Calculated properties

Crystal & Symmetry & Method & Result \\
\hline
BiInAg$_3$Ni & P3m1 & PBEsol+DMFT & electronic specific heat coefficient 7.278 mJ/(mol K²) \\
GaNi$_4$As$_3$ & P$\bar{6}$m2 & PBEsol+DMFT & electronic specific heat coefficient 10.008 mJ/(mol K²) \\
CrTiF6 & P-1 & r²SCAN+U & isochoric heat capacity C$_V$ at T = 50 K 23.2 J/(mol K); isochoric heat capacity C$_V$ at T = 100 K 70.4 J/(mol K); isochoric heat capacity C$_V$ at T = 200 K 132.8 J/(mol K); isochoric heat capacity C$_V$ at T = 298 K 161.6 J/(mol K); isochoric heat capacity C$_V$ at T = 600 K 188.8 J/(mol K); isochoric heat capacity C$_V$ at T = 1000 K 195.2 J/(mol K) \\
La$_6$Sb$_3$TeSe$_2$ & C2/m & r²SCAN+rVV10 & energy above the convex hull 17 meV atom⁻¹; cohesive energy E$_c$ 5.31 eV per atom; DOS at the Fermi level 0.42 per eV per atom; γ$_{band}$ 12.0 mJ/(mol K²); ρ$_{calc}$ 6.34 g cm⁻³; spin-orbit-corrected formation energy per atom -1.835 eV per atom \\
HfCa$_4$As$_4$ & P$\bar{4}$3n & PET-MAD, harmonic, on a structure that the potential relaxed and DFT didn't & upper-to-lower edge frequency ratio of the lowest phonon band gap (machine-learning potential, 1 if no gap) 1.13; MLIP zero-point energy E$_{ZPE}$ 27.0 meV atom⁻¹; S$_{vib}$ (298 K, MLIP) 334.8 J/(mol K) \\
Sc$_5$Cl$_8$ & C2/m & r²SCAN+rVV10 & energy above the convex hull 4 meV atom⁻¹; cohesive energy E$_c$ 4.56 eV per atom; DOS at the Fermi level 0.22 per eV per atom; γ$_{band}$ 6.9 mJ/(mol K²); ρ$_{calc}$ 2.78 g cm⁻³ \\
AuIrV$_6$ & Pm$\bar{3}$ & DFT (r2SCAN) & energy above the convex hull 28 meV atom⁻¹; cohesive energy E$_c$ 5.14 eV per atom; DOS at the Fermi level 1.07 per eV per atom; γ$_{band}$ 20.24 mJ/(mol K²); ρ$_{calc}$ 10.42 g cm⁻³; spin-orbit-corrected formation energy per atom -0.339 eV per atom \\
NbW$_4$Ta$_3$ & Pmm2 & PBEsol+DMFT & electronic specific heat coefficient 18.496 mJ/(mol K²) \\
AlPd$_5$Sb & P4/mmm & DFT (r2SCAN) & energy above the convex hull 19 meV atom⁻¹; cohesive energy E$_c$ 4.39 eV per atom; DOS at the Fermi level 0.15 per eV per atom; γ$_{band}$ 2.52 mJ/(mol K²); ρ$_{calc}$ 9.83 g cm⁻³; spin-orbit-corrected formation energy per atom -0.575 eV per atom \\
Ru2TiGe & P4/mmm & DFT (r2SCAN) & energy above the convex hull 85 meV atom⁻¹; cohesive energy E$_c$ 5.97 eV per atom; DOS at the Fermi level 0.04 per eV per atom; γ$_{band}$ 0.40 mJ/(mol K²); ρ$_{calc}$ 9.71 g cm⁻³ \\
CaBa$_3$Se$_4$ & Cmmm & r²SCAN+rVV10 & isochoric heat capacity C$_V$ at T = 50 K 98.4 J/(mol K); isochoric heat capacity C$_V$ at T = 100 K 162.4 J/(mol K); isochoric heat capacity C$_V$ at T = 200 K 188.8 J/(mol K); isochoric heat capacity C$_V$ at T = 298 K 194.4 J/(mol K); isochoric heat capacity C$_V$ at T = 600 K 198.4 J/(mol K); isochoric heat capacity C$_V$ at T = 1000 K 199.2 J/(mol K) \\
Al$_2$InNi$_4$Y & C2/m & PBEsol+DMFT & electronic specific heat coefficient 11.728 mJ/(mol K²) \\
SnZnIrRh & F$\bar{4}$3m & DFT (r2SCAN) & energy above the convex hull 46 meV atom⁻¹; cohesive energy E$_c$ 4.67 eV per atom; DOS at the Fermi level 0.52 per eV per atom; γ$_{band}$ 4.88 mJ/(mol K²); ρ$_{calc}$ 13.17 g cm⁻³; spin-orbit-corrected formation energy per atom -0.334 eV per atom \\
BaMg4Ge3 & P4/mmm & DFT (r2SCAN) & lowest q = 0 optical phonon frequency ν$_{opt}$ (minus sign if imaginary) 77.68 cm-1; average linear thermal expansion coefficient at 300 K 14.77 ppm/°C; Grüneisen γ(300 K) 1.390; heat capacity at 300 K under constant pressure 191.12 J/(mol K); absolute entropy at 298.15 K 262.80 J/(mol K) \\
Pt$_2$Ni$_5$Mn & Pbam & DFT (r2SCAN) & energy above the convex hull 23 meV atom⁻¹; cohesive energy E$_c$ 4.94 eV per atom; DOS at the Fermi level 0.75 per eV per atom; γ$_{band}$ 14.24 mJ/(mol K²); ρ$_{calc}$ 12.5 g cm⁻³; spin-orbit-corrected formation energy per atom -0.208 eV per atom \\
Zr$_2$Sc & Cmcm & DFT (r2SCAN) & energy above the convex hull 17 meV atom⁻¹; cohesive energy E$_c$ 5.13 eV per atom; DOS at the Fermi level 1.00 per eV per atom; γ$_{band}$ 7.08 mJ/(mol K²); ρ$_{calc}$ 5.31 g cm⁻³ \\